compound	symmetry	case	method	remark	low-frequency dielectric constant	expt.
Rh2O3(II)-type In$_{2}$O$_{3}$	-	uniaxially strained by +1.5% along [010]	r²SCAN	-	13.7	-
ZnIn$_{2}$Se$_{4}$	P$\bar{4}$2m, tetragonal	-	r2SCAN and r2SCAN+rVV10	-	10.5	-
LiCu2VS4	P-42m	-	DFT-LDA	doubtful	6.7	-
Na$_{8}$SnSb$_{4}$	Fd$\bar{3}$m, cubic	-	r2SCAN and r2SCAN+rVV10	-	10.7	-
ordered CsGaBr$_{1.5}$Cl$_{1.5}$	P1, triclinic	-	GGA-PBEsol	-	5.9	-
CuMg$_{14}$ZnO$_{16}$	P4/mmm, tetragonal	-	r2SCAN and HSE06	-	10.6	-
Co5RhO8	R-3m	-	r2SCAN+U and HSE06	-	9.2	-
NiRh$_{2}$F$_{12}$	P$\bar{1}$, triclinic	-	r2SCAN+U+rVV10 and HSE06	-	4.9	-
TeO$_{2}$	Fdd2, orthorhombic	+3% (001) biaxial strain	GGA-PBEsol	-	22.9	unstrained TeO2 (paratellurite, P41212): static permittivity 23.44 (single crystal, 300 K)
alpha-Cu3V2O8	P-1	-	r2SCAN and HSE06	-	8.9	-
ordered Sr$_{0.5}$Ca$_{0.5}$BiO$_{3}$	R3, rhombohedral	-0.75% (10$\bar{1}$0) biaxial strain	r²SCAN	-	21.3	-
CoPS	Pca2$_{1}$, orthorhombic	-	r²SCAN	-	20.3	-
β-Lu$_{2}$Si$_{2}$O$_{7}$	-	+3% biaxial strain in (100), no Poisson relaxation	r²SCAN	-	9.2	-
Fe$_{2}$TiO$_{5}$	Cmcm, orthorhombic	-	r2SCAN+U and HSE06	-	22.4	-
CsLiSO3·2H2O	Cm	-	r²SCAN	-	5.7	-
BaCa$_{5}$Te$_{6}$	C2/m, monoclinic	-	r2SCAN and r2SCAN+rVV10	-	11.8	-
LiNCO	R$\bar{3}$, rhombohedral	-	GGA-PBEsol	-	7.4	-
ordered Mg$_{0.5}$Zn$_{0.5}$S	R3m, rhombohedral	-	r²SCAN	-	7.5	-
CaGa$_{2}$O$_{4}$	P2$_{1}$/m, monoclinic	-	GGA-PBEsol	-	13.7	CaGa2O4 (phase not stated): static permittivity 10.6 (ceramic, microwave frequency, sintered at 1275 C)
BeAl$_{2}$O$_{4}$	Pnma, orthorhombic	-	HSE06+D3	-	8.4	static permittivity 8.93 (chrysoberyl)
β-Ga$_{2}$Se$_{3}$	Cc, monoclinic	-0.8% (001) biaxial strain	GGA-PBEsol	doubtful	12.4	-
ZnGa4As4S	R3m	-	r²SCAN	-	12.6	-
B$_{2}$PAs	I$\bar{4}$2d, tetragonal	uniaxially strained by -3% along [110]	r2SCAN+D3(BJ)	doubtful	9.2	-
monoclinic Ba$_{2}$BiTaO$_{6}$	-	-	GGA-PBEsol	-	79.0	-